Simulation summary

## TaSbF$_{10}$ (space group P-1)
r2SCAN+rVV10 results
bulk modulus K: 17 GPa

## Sc-Ni-Pb compound Sc$_2$Ni$_2$Pb (space group Cmmm)
r2SCAN results
bulk modulus K: 93 GPa

## Ca-Pt-Ga-Al compound Ca$_2$Pt$_4$Ga$_3$Al (space group P-4m2)
r2SCAN results
bulk modulus K: 120 GPa

## barium copper tin sulfide BaCu$_2$SnS$_4$ (space group P3$_1$21)
r2SCAN results
bulk modulus K: 59 GPa

## LiCa2Si3 (space group Pnnm)
r2SCAN results
bulk modulus K: 52 GPa

## Co-Ga compound Co$_5$Ga$_6$ (space group Immm)
r2SCAN results
bulk modulus K: 153 GPa

## W-Ta-Ag compound WTa$_5$Ag$_2$ (space group P-4m2)
r2SCAN results
bulk modulus K: 204 GPa

## U-Ga compound UGa$_3$ (space group Pm-3m)
r2SCAN results
bulk modulus K: 92 GPa
experiment: bulk modulus = 99 GPa (AuCu3 type)

## vanadium gallium carbide V$_5$Ga$_2$C$_3$ (space group R-3m)
r2SCAN results
bulk modulus K: 204 GPa

## Ca-Fe-Al compound CaFeAl$_4$ (space group Pmma)
r2SCAN results
bulk modulus K: 73 GPa

## Pd$_2$SrSbAs (space group P4/nmm)
r2SCAN results
bulk modulus K: 89 GPa

## Hf-Zr-Pd compound HfZrPd (space group I4mm)
r2SCAN results
bulk modulus K: 135 GPa

## cobalt telluride Co$_2$Te$_3$ (space group R-3c)
r2SCAN results
bulk modulus K: 74 GPa

## hafnium vanadium chloride HfVCl$_6$ (space group P-31c)
r2SCAN+U+rVV10 results
bulk modulus K: 18 GPa

## sodium lithium phosphide Na$_2$LiP (space group P6$_3$/mmc)
r2SCAN+rVV10 results
bulk modulus K: 32 GPa

## hematite (Fe$_2$O$_3$)
r2SCAN0 results
bulk modulus K: 238 GPa
experiment: bulk modulus = 225 GPa (hematite, isothermal)

## palladium indium telluride Pd$_2$InTe (space group P-6m2)
BLYP results
bulk modulus K: 77 GPa

## Cu$_6$Se$_3$S (space group R3)
MACE-MPA-0 (machine-learned potential) results
bulk modulus K: 55 GPa

## La$_{10}$Si$_8$N$_3$ (space group P-62m)
r2SCAN results
bulk modulus K: 70 GPa

## Ni-Au-Pb compound NiAuPb$_3$ (space group P2$_1$/m)
r2SCAN results
bulk modulus K: 57 GPa

## gallium silicide GaSi$_{23}$ (space group Pm-3n)
r2SCAN results
bulk modulus K: 83 GPa

## SrLi$_2$SiO$_4$ (space group P3$_1$21)
r2SCAN results
bulk modulus K: 96 GPa

## Ti5Co (space group P63/mmc)
r2SCAN results
bulk modulus K: 123 GPa

## MgCd3Hg2Te6 (space group P3m1)
PBEsol results
bulk modulus K: 40 GPa